formula & symmetry & functional & result \\
\hline
Cs5AuAsP & R3m & SevenNet-0 (machine-learned potential) & cell volume (hexagonal axes, Z = 3) 1004 Å³ \\
CoNi2Cu5 & R3m & r2SCAN & cell volume (hexagonal axes, 24 atoms) 266.4 Å³ \\
CdZn7Ni8O16 & R-3m & r2SCAN+U & cell volume (hexagonal axes) 927.4 Å³; number of atoms in the cell 96 \\
Ca3AlSb3 & Pnma & r2SCAN+rVV10 & cell volume (28 atoms) 820.1 Å³ \\
TaPd3 & Pmmn & r2SCAN+SOC & cell volume 121.7 Å³; number of formula units Z 2; volume per atom 15.21 Å³ \\
H2Mg2O3 & P-3m1 & HSE06+D3(BJ) & cell volume (Z = 1) 57.16 Å³; volume per atom 8.166 Å³ \\
LaRh3Si2 & P6/mmm & r2SCAN & cell volume (6 atoms) 99.60 Å³ \\
Pt3SnSb2 & Cmcm & MACE-MPA-0 (machine-learned potential) & cell volume 508.7 Å³; number of atoms in the cell 24 \\
Fe7Co12Si5 & C2/m & r2SCAN & cell volume 531.4 Å³; number of formula units Z 2 \\
LaGeBr & P-3m1 & vdW-DF-cx & cell volume (6 atoms) 173.8 Å³ \\
CoPd2 & Immm & SevenNet-0 (machine-learned potential) & cell volume 85.20 Å³; number of atoms in the cell 6 \\
Ca2TeSe & P4/mmm & PET-OMAD-S (machine-learned potential) & cell volume 113.4 Å³; number of atoms in the cell 4 \\
defect chalcopyrite HgGa2Te4 & - & PBEsol & cell volume (Z = 2) 437.3 Å³ \\
SiGe & P21 & PBEsol & cell volume 228.2 Å³; number of formula units Z 6 \\
Ba3Ir4Sb4 & I-43m & PBEsol & cell volume 549.1 Å³; number of formula units Z 2; volume per atom 24.96 Å³ \\
La2GeTe4 & Cc & r2SCAN+rVV10 & cell volume (56 atoms) 1796 Å³; volume per atom 32.07 Å³ \\
Fe9PtPd2 & P-3m1 & MACE-MPA-0 (machine-learned potential) & cell volume 156.3 Å³; number of atoms in the cell 12 \\
K2MoTeF12 & P1 & r2SCAN+rVV10 & cell volume (Z = 1) 234.2 Å³ \\
CdZn15Ge16P32 & I-4 & r2SCAN & cell volume 2568 Å³; number of formula units Z 2; volume per atom 20.06 Å³ \\
SrMnO2 & P3121 & r2SCAN+rVV10 & cell volume (12 atoms) 178.9 Å³ \\
Rh15Pt9Sn4 & R-3m & r2SCAN & cell volume (hexagonal axes) 1262 Å³; number of formula units Z 3; volume per atom 15.02 Å³ \\
K8Sn3SiO12 & Pm & SevenNet-0+D3(BJ) (machine-learned potential) & cell volume 402.5 Å³; number of atoms in the cell 24 \\
Ta3Cu2 & I4/mmm & SevenNet-l3i5 (machine-learned potential) & cell volume (10 atoms) 158.3 Å³ \\
GeSi4 & Imma & GFN1-xTB (tight binding) & cell volume 448.6 Å³; number of formula units Z 4; volume per atom 22.43 Å³ \\